First-principles data

## NiGaCr4Se8 in F-43m, no. 216
DFT (r2SCAN) results
distance to the next valence band of its spin: 0.00 eV

## Hf3NbAl8 in R3m
DFT (r2SCAN) results
field gradient Vzz (Nb): 0.24 ×10²¹ V/m²
field gradient's asymmetry (Nb): 0.00
quadrupole coupling size (Nb): 1.86 MHz
highest NQR line (Nb): 0.310 MHz

## K2Sn3Te5 in C2/m, no. 12
DFT-PBEsol results
volume: 35.8 Å³/atom

## a-Zn0.9Hf0.1O1.1/GaN heterojunction
r2SCAN with hybrid band edges results
remark: a learned potential made the glass; this method failed a lab check: barrier for electrons
electron barrier: -0.464 eV

## Mn2CrSe6 in C2/m, at 300 K
r2SCAN+rVV10 results
median speed (heat carriers along the worst direction): 1.3 km/s
median lifetime (heat carriers along the worst direction): 36 ps

## In2NpBr4F2 in C2/m, no. 12
r2SCAN+rVV10 results
electrons per atom (filled shells, In 5s): 1.9
band centre from the valence band top (filled shells, In 5s): -2.01 eV
electrons per atom (filled shells, In 5p): 0.6
band centre from the valence band top (filled shells, In 5p): -2.82 eV
electrons per atom (filled shells, Np 6d): 1.5
band centre from the valence band top (filled shells, Np 6d): -3.70 eV

## R-3m CsICl2(01-12) on Pn-3m Cu2O(111)
r2SCAN+rVV10 with HSE06 band edges results
valence offset (film less substrate): -1.42 eV
conduction offset (film less substrate): -0.167 eV

## Rb5InPb8(0001) surface in R-3m, no. 166, top layer half a layer of Rb, then Pb
DFT (r2SCAN) results
outer atoms move out from slab middle (Rb): -0.91 Å

## ScGe in Cmcm, no. 63, [001]–[100] shear strain: +4.5%
DFT (r2SCAN) results
mean distance to the nearest neighbour: 2.671 Å
shortest distance from Ge to its first shell of neighbours: 2.611 Å
longest distance from Ge to its first shell of neighbours: 3.038 Å

## LuTaO4 in P2_1/c, no. 14
hybrid DFT (HSE06) results
theoretical band gap: 5.37 eV

## Cu6AgZn12 in R-3, no. 148
DFT (r2SCAN) results
resistivity times mean free path along worst axis: 9.27 ×10⁻¹⁶ Ω m²

## La2Pd2GeAs in P-6m2, no. 187
DFT (r2SCAN) results
states at the Fermi level: 0.52 per eV per atom

## CoIrCuSi in F-43m
DFT (r2SCAN) results
largest spin moment within a sphere: 1.32 μB

## LaPt2Zn2 in P4/mmm
hybrid DFT (HSE06) results
theoretical band gap: 0.00 eV

## GdVF6 in Fm-3m, no. 225
hybrid DFT (HSE06) results
sizes of the largest moments within atomic spheres (Gd): 6.85 μB
sizes of the largest moments within atomic spheres (V): 1.55 μB

## CsNa2Bi in Pmmn, no. 59, under uniaxial strain of -0.5% in the [010] direction
DFT-PBEsol results
volume: 39.9 Å³/atom

## PmBr2Cl in Cmcm, no. 63
r2SCAN+rVV10 results
formation energy: -2.36 eV/atom

## SbSc3S4Te2 in Cm
hybrid DFT (HSE06) results
density: 3.147 g/cm³
mean distance to the nearest neighbour: 2.520 Å
lattice constant a: 13.01 Å
lattice constant b: 7.579 Å
lattice constant c: 8.422 Å
β of the conventional cell: 125.6 °

## NbMoAl6 in P4/mmm
PBEsol+DMFT results
largest lasting moment of a d shell in the paramagnet: 0.465 μB
largest instantaneous moment of a d shell: 1.756 μB
mass enhancement of the quasiparticles: 1.380

## BiCdS2Br in C2/m, no. 12, cadmium-site terbium (Tb_Cd), direct coordinates 0 0 0.5, Wyckoff symbol 2c
r2SCAN with HSE06 band edges results
remark: further charges may be stable; 4f levels left out
transition level above valence band (+1/0): 2.57 eV
transition level below conduction band (+1/0): 0.01 eV

## CaFeSb2O6 in R3, no. 146
DFT (r2SCAN) results
formation energy: -1.80 eV/atom

## Ba3Mg2Cu2P4 in P-3m1, no. 164, at a temperature of 600 K
DFT (r2SCAN) results
lattice thermal conductivity: 1.3 W/(m K)
isotopically pure lattice thermal conductivity: 1.3 W/(m K)
lattice thermal conductivity in 100 nm grains: 1.1 W/(m K)
lattice thermal diffusivity: 0.79 mm²/s
isochoric heat capacity: 1.69 MJ/(m³ K)
heat capacity weighted anharmonic linewidth percent of frequency: 5.6

## Sr4In3Al in Pmm2
DFT (r2SCAN) results
formation energy: -0.46 eV/atom

## Na3Pu3SbSe8 in R-3m, no. 166
r2SCAN+rVV10 results
site moments (Pu): 4.64 μB